Compound & Space group & Case & Theory & Remark & Result \\
\hline
Al1 Mn1 Te1 & F-43m, cubic & on the lattice of MnRhTe & PBEsol & - & lowest optical-branch frequency at the BZ center (negative for an imaginary mode) 65.52 cm^-1 \\
Tl2Hg3Se4 & C2/c & - & BLYP & it relaxed far from the starting structure & a 13.799 Å; cell length b 7.056 Å; lattice constant c 17.990 Å; lattice angle β 113.02 deg \\
LiMnOs3 & P-3m1 & - & r2SCAN & - & maximum magnetic moment on an individual atom 3.72 μ_B; ferromagnetic stabilization energy relative to the lowest competing magnetic order -246 meV per magnetic atom \\
Gd3O(CO3)3(OH) & R3, rhombohedral & - & PBEsol, at the ground state's structure & - & estimated energy of the trivalent cerium 5d state below the bottom of the conduction band 0.64 eV \\
PrPtF7 & P21/c & - & r2SCAN & - & hole mass 2° off the bc-plane normal 6.3 mₑ; m*_h,b 11 mₑ; hole eff. mass (2° from c) 14 mₑ \\
Bi2 Hf1 Ni1 O6 & P2_1/c, monoclinic & - & r2SCAN+U & - & 44 component of the elastic stiffness tensor in Voigt notation 83.4 GPa; 55 component of the elastic stiffness tensor in Voigt notation 74.5 GPa; 66 component of the elastic stiffness tensor in Voigt notation 56.7 GPa; 15 component of the elastic stiffness tensor in Voigt notation 3.3 GPa; 25 component of the elastic stiffness tensor in Voigt notation 2.9 GPa; 35 component of the elastic stiffness tensor in Voigt notation -1.4 GPa \\
Cu1 Mn2 O8 P2 & P-1, triclinic & - & r2SCAN+U & - & elastic shear modulus 35.4 GPa; Young's modulus (Y) 93.6 GPa; ν 0.32; crystallographic density D_x 3.93 g/cm3; bulk modulus 82.3 GPa; universal anisotropy index A^U 1.2 \\
Ba2 F2 O1 Se2 V2 & I4/mmm, tetragonal & - & HSE06 & - & calculated VBM–CBM gap 1.8 eV \\